DFT results

CsYTiS4 (P21/m) by r²SCAN+rVV10 → electron effective mass along [010] 1.1 mₑ, effective mass of electrons at an angle of 8° to the crystallographic a axis 5.0 mₑ, conduction-band effective mass at 8° from the normal to the (001) plane 12 mₑ
Fr2SrTa2O7 (I4/mmm) by DFT-r2SCAN → conduction-band effective mass parallel to the ab plane 0.32 mₑ